DFT results

We ran r2SCAN on monoclinic W₆V₃Ta₂ in C2/m and found that its Ta 5d PDOS per atom integrated over occupied states is 4.1, its centroid of the occupied Ta 5d PDOS (EF = 0) is -2.05 eV, its V 3d PDOS per atom integrated over occupied states is 3.9, its centroid of the occupied V 3d PDOS (EF = 0) is -1.50 eV, its W 5d PDOS per atom integrated over occupied states is 5.0 and its centroid of the occupied W 5d PDOS (EF = 0) is -2.49 eV.
When the Nb_W defect in triclinic WLi₄O₅ in P1̄ is calculated with HSE06, the (−1/0) thermodynamic transition level above the valence band edge is 1.01 eV and the (−1/0) thermodynamic transition level below the conduction band edge is 4.05 eV.
When C13H16O4S in P21 is calculated with r²SCAN+rVV10, the energy above the ground-state hull is 256 meV/atom, the cohesion energy is 4.67 eV atom⁻¹ and the density ρ is 1.44 g/cm^3.
When Mo(110) on BaF2(110) (fluorite structure) is calculated with r²SCAN+rVV10 with HSE06 band edges, the Schottky barrier height for electrons is 2.70 eV.
When orthorhombic Nb₃N in C222₁ is calculated with r2SCAN, the heat of formation is -0.74 eV atom⁻¹.
When P6₃/mmc WSe₂(0001) grown on I4₁/a NbO₂(100) is calculated with r²SCAN+rVV10, the shortest interfacial contact distance is 3.09 Å and the dipole potential step across the interface is 0.48 eV.
When tetragonal PdNiMn₆N₂ in P4/mmm is calculated with r2SCAN, the mean Bader basin volume V_Bader of Mn is 11.0 Å³, the mean Bader basin volume V_Bader of Ni is 16.1 Å³, the mean Bader basin volume V_Bader of Pd is 20.5 Å³ and the mean Bader basin volume V_Bader of N is 9.4 Å³.
When the trigonal ordered Rb₁.₅K₀.₅TeO₃ (0001) surface in P3̄ (against: Si) is calculated with r²SCAN+rVV10 (remark: about 0.4 eV more on a face of like energy), the surface semi-local DFT ionization potential (IP) is 4.22 eV and the CBM depth below vacuum (semi-local functional) is 0.33 eV.